1. Ti (Ibam): r2SCAN bulk modulus B_0 112 GPa; vs experiment: Ti (hcp, P63/mmc): bulk modulus = 107 GPa (polycrystal)
2. orthorhombic Mn2B (Fddd): r2SCAN maximum sphere-projected spin moment 2.55 Bohr magnetons
3. Cl4 Li6 O1 (R-3c): r2SCAN electric field gradient V_zz at Li -0.31 ×10²¹ V/m², EFG asymmetry parameter η at the Li site 0.22, Li NQCC (absolute value) 0.303 MHz, maximum lithium nuclear quadrupole resonance (NQR) frequency 0.153 MHz, electric field gradient V_zz at O -1.90 ×10²¹ V/m², EFG asymmetry parameter η at the O site 0.00
4. As2 Ni13 (P-1): r2SCAN net spin moment 0.44 μB/atom
5. Cr1 Mn2 Na3 Se6 (C2/m): r2SCAN net spin moment 0.92 μB/atom
6. Au2 Ni1 Zn1 (P4mm): r2SCAN formation energy from the elements -0.09 eV per atom
7. Rh1 Sb2 Y6 (P-62m): r²SCAN+rVV10 N_4d(E_F) of Y in states/(eV·Y atom) 0.57, N_4d(E_F) of Rh in states/(eV·Rh atom) 0.18, N_5s(E_F) of Sb in states/(eV·Sb atom) 0.012, N_5p(E_F) of Sb in states/(eV·Sb atom) 0.067
8. Rh4CuAl5 (P4/mmm): r2SCAN unit cell dimension a 2.965 Å, lattice parameter c 14.97 Å, mass per unit volume 7.700 g/cc, nearest-neighbor distance averaged over all atoms 2.574 Å
9. Eu2 F1 K5 O13 Si4 (P21/m): r2SCAN formation energy from the elements -2.88 eV per atom
10. Si0.9375Sn0.0625/Si on Si(001): HSE06 with spin–orbit coupling conduction band offset of Si with respect to Si0.9375Sn0.0625 0.0195 eV, valence band offset of Si0.9375Sn0.0625 with respect to Si 0.257 eV, calculated band gap of Si0.9375Sn0.0625 0.846 eV, calculated band gap of Si 1.12 eV
11. K3 Na1 O6 Pb2 (C2/m): r2SCAN calculated band gap 1.90 eV
12. Ba2NiTe4O10Cl2 (P-1): r²SCAN+U convex hull distance ΔE_hull 0.0 meV per atom, mass per unit volume 5.05 g/cc, formation energy per atom including spin-orbit coupling -1.752 eV per atom
13. Be2Sn2SbP3 (C2): r2SCAN calculated band gap 0.60 eV
14. Ca2Pt6Si3 (P31m), As substituting for Si, 1 in 9: WC (remark: doubtful: it includes the strain energy of another functional's geometry) substitutional energy 0.88 eV
15. ZrPdGa (Pnma): r2SCAN resistivity–mean free path product along the worst axis 85.5 ×10⁻¹⁶ Ω m²
16. ZrRu2P2 (I4/mmm): r2SCAN elastic tensor component C11 380 GPa, elastic tensor component C12 150 GPa, elastic tensor component C13 147 GPa, elastic tensor component C33 385 GPa, elastic tensor component C44 70.3 GPa, elastic tensor component C66 155 GPa
17. Cs1 Fe1 O2 (Fd-3m), temperature: 300: PET-OMat, anharmonic (SCPH), at 300 K, on a structure that the potential relaxed and DFT didn't V(300 K) from SCPH with an ML potential 20.47 Å³ per atom
18. Ba2 I1 N2 (C2/c): r²SCAN+rVV10 (remark: without LO-TO splitting) highest-frequency Γ mode without LO–TO splitting 1265 cm^-1
19. Ta8Au (I4/mmm): r2SCAN bulk modulus B_0 208 GPa
20. MnHf(AsO4)2 (I-4m2), at 600 K: r²SCAN+U phononic part of the thermal conductivity 3.6 W/(m K), lattice thermal conductivity κ_pure of isotopically pure material 3.6 W/(m K), phonon thermal conductivity κ_ph in grains of size 100 nm 3.0 W/(m K), lattice component of thermal diffusivity 1.1 mm²/s, C_V 3.21 MJ/(m³ K), heat-capacity-weighted mean anharmonic linewidth relative to frequency (%) 3.7
21. Ti3P-type Nb3Si, (001) face, terminated by Nb over Nb and NbSi: r2SCAN surface energy γ 2.60 J m⁻²
22. Al2 Ga1 In1 P4 (R3m): HSE06 calculated lowest direct band-gap energy E_dir 2.158 eV
23. perrierite-type Sr4Ti5Si4O22 (C2/m), temperature: 600 K: r2SCAN phonon frequency below which 50% of the heat is carried 71 cm^-1, phonon frequency below which 90% of the heat is carried 390 cm^-1
24. Gd1 H1 Ni2 Si1 (Cmcm): r2SCAN silicon 3p occupation number per atom 3.1, occupied Si 3p band centre relative to E_F -3.71 eV, hydrogen 1s occupation number per atom 1.2, occupied H 1s band centre relative to E_F -6.26 eV
25. As1 Li1 N1 P1 (I212121): HSE06 calculated band gap 1.34 eV
26. Fe3 Pt7 (C2/m): r2SCAN density of states at the Fermi level 0.54 per eV per atom
27. In1 Sb2 Te4 (Cmcm): r²SCAN+rVV10 tellurium 5s occupation number per atom 1.8, occupied Te 5s band centre relative to E_F -11.15 eV, tellurium 5p occupation number per atom 4.3, occupied Te 5p band centre relative to E_F -2.65 eV
28. Cu4 Na1 O12 Te2 Tl3 (C2/m): r2SCAN convex hull distance ΔE_hull 10 meV per atom, E_coh 3.80 eV per atom, mass per unit volume 7.20 g/cc, formation energy per atom including spin-orbit coupling -0.973 eV per atom
29. Ag1 Cu1 Hf2 (P4mm): r2SCAN cell volume per atom 18.0 Å³ per atom
30. Ag3 Cu3 Sn2 (Pmmm): PBEsol Debye temperature from elastic constants 225.4 K
31. RbHgI3 (P21/c), neutral I vacancy: r²SCAN+rVV10 ΔM_tot per vacancy 1 Bohr magnetons
32. Ge1 Hg2 Se4 (I-4): r²SCAN+rVV10 electric field gradient V_zz at Ge -0.63 ×10²¹ V/m², EFG asymmetry parameter η at the Ge site 0.00, Ge NQCC (absolute value) 3.00 MHz, maximum germanium nuclear quadrupole resonance (NQR) frequency 0.501 MHz, electric field gradient V_zz at Se 22.9 ×10²¹ V/m², EFG asymmetry parameter η at the Se site 0.52